Simulation summary

* CGePb<sub>2</sub> (space group R3m, #160), (11-20) face, 8.1-Å-thick slab: DFT-PBEsol γ<sub>surf</sub> -0.15 J/m^2
* intermetallic La<sub>3</sub>Ni<sub>2</sub>Sn<sub>2</sub> (space group Immm, #71): DFT-r2SCAN nickel electric field gradient (V<sub>zz</sub>) -4.33 ×10²¹ V/m², EFG asymmetry (Ni) 0.32, absolute value of eQV_zz/h at the nickel nucleus 17.0 MHz, frequency of the uppermost Ni NQR line 8.63 MHz, tin electric field gradient (V<sub>zz</sub>) -7.90 ×10²¹ V/m², EFG asymmetry (Sn) 0.28
* HHoS (space group P-6m2, #187): PET-OMat-S (machine-learned potential) enthalpy of formation -1.55 eV atom⁻¹
* intermetallic Ba<sub>2</sub>Au<sub>4</sub>SnBi<sub>3</sub> (space group P-4m2, #115): r²SCAN+rVV10 ε′(633 nm) -1.5, ε<sub>2</sub> at 633 nm 19
* magnesium titanium nitride MgTiN<sub>2</sub> (space group Pnma, #62), elements: metals: DFT-r2SCAN E<sub>form</sub> of the lowest-energy stoichiometric antisite pair 0.42 eV
* Th7Rh3 (space group P63mc): DFT-r2SCAN (remark: metallic, and in good metals electrons carry most of the heat) bulk-to-shear modulus ratio 2.96, speed of longitudinal sound waves 3.10 km s⁻¹, S-wave velocity V<sub>S</sub> 1.50 km s⁻¹, average sound velocity 1.68 km s⁻¹, Debye temperature θ<sub>D</sub> 166 K, minimum lattice thermal conductivity 0.37 W m⁻¹ K⁻¹
* CaYCo4Ge4 (space group P4/mmm): DFT-r2SCAN elastic constant C<sub>11</sub> 192 GPa, elastic constant C<sub>12</sub> 38.7 GPa, elastic constant C<sub>13</sub> 60.2 GPa, elastic constant C<sub>33</sub> 181 GPa, elastic constant C<sub>44</sub> 78.9 GPa, elastic constant C<sub>66</sub> 83.1 GPa
* Se<sub>2</sub>Te (space group P-3m1, #164): DFT-HSE06 calculated min. direct gap 0.33 eV
* GeSc2Te4 (space group R3m): r²SCAN+rVV10 cell parameter a 4.089 angstrom, c lattice constant 42.66 angstrom
* intermetallic CoNiIr<sub>2</sub> (space group C2/m, #12): DFT-r2SCAN V/N 12.8 A^3/atom
* chalcopyrite ZnSiAs2 (space group I-42d), interstitial As, in the growth that favours it most: r²SCAN with HSE06 band edges formation energy for E<sub>F</sub> in the middle of the band gap 3.49 eV
* strontium lanthanum fluoride SrLa<sub>2</sub>F<sub>8</sub> (space group Cm, #8), electron carriers: r²SCAN with spin–orbit coupling (remark: The electrons are so heavy that they may hop rather than move in bands, which the calculation assumes) (S²σ/τ)_max at T = 300 K 1.5 ×10¹⁰ W/(m K² s), (S²σ/τ)_max at T = 600 K 1.3 ×10¹⁰ W/(m K² s), (S²σ/τ)_max at T = 900 K 1.1 ×10¹⁰ W/(m K² s)
* zirconium antimonide Zr<sub>5</sub>Sb<sub>4</sub> (space group P6<sub>3</sub>/mcm, #193): DFT-r2SCAN volume-normalised absorption cross-section of a small spherical particle in water over 400–700 nm 16 μm²/μm³, volume-normalised absorption cross-section of a small spherical particle in water over 700–1350 nm 5.0 μm²/μm³
* cesium palladium hydride Cs<sub>2</sub>PdH<sub>4</sub> (space group P4<sub>2</sub>/mnm, #136), uniaxially strained by +3.6% along [001], zero transverse strain: HSE06+BSE lowest bright exciton energy 2.966 eV
* cesium tantalum arsenide CsTaAs<sub>2</sub> (space group C2/c, #15): DFT-r2SCAN incompressibility 14 GPa
* AgO<sub>8</sub>RuS<sub>2</sub> (space group C2/m, #12): DFT-r2SCAN mean on-site interatomic force constant (IFC) for Ag 43 N/m, mean on-site interatomic force constant (IFC) for Ru 458 N/m, mean on-site interatomic force constant (IFC) for S 1136 N/m, mean on-site interatomic force constant (IFC) for O 354 N/m
* FrCs3Br4Cl4 (space group Amm2): DFT-r2SCAN (remark: doubtful) directionally averaged hole effective mass (harmonic mean) 1.304 mₑ
* lanthanum chromium tungsten oxide LaCrWO<sub>6</sub> (space group P-31c, #163): DFT-HSE06 largest absolute integrated magnetization in any Cr atomic sphere 2.45 μ_B
* m-O<sub>2</sub>Zr, substitutional Sr impurity at the Zr site neighboring H at an interstitial site: DFT-HSE06 (remark: shallow levels aren't counted) lowest stable charge state -3 e
* NiAs-type PV: DFT-r2SCAN antiferromagnetic transition temperature 218 K, magnetic transition temperature (MFA) 452 K, Curie-Weiss temperature θ<sub>CW</sub> -107 K, magnon bandwidth 478 meV, maximum spin-wave velocity 80 km s⁻¹
* CuLa<sub>3</sub>O<sub>2</sub>Se<sub>3</sub> (space group Pnma, #62): DFT-r2SCAN mean Bader effective charge Q<sub>B</sub> of La 1.97 e, mean Bader effective charge Q<sub>B</sub> of Cu 0.35 e, mean Bader effective charge Q<sub>B</sub> of O -1.35 e, mean Bader effective charge Q<sub>B</sub> of Se -1.18 e
* Y2Sc3Ni2 (space group C2/m): DFT-r2SCAN magnetization M 0.00 μ_B/atom
* Cu6ZnIn (space group Pmm2): DFT-r2SCAN elastic constant C<sub>11</sub> 236 GPa, elastic constant C<sub>12</sub> 97.3 GPa, elastic constant C<sub>13</sub> 85.3 GPa, elastic constant C<sub>22</sub> 170 GPa, elastic constant C<sub>23</sub> 135 GPa, elastic constant C<sub>33</sub> 195 GPa
* ordered Sr<sub>0.5</sub>Ca<sub>0.5</sub>N<sub>2</sub> (space group C2, #5): DFT-r2SCAN average frequency weighted by the Sr partial VDOS 135 1/cm, average frequency weighted by the Ca partial VDOS 180 1/cm, average frequency weighted by the N partial VDOS 472 1/cm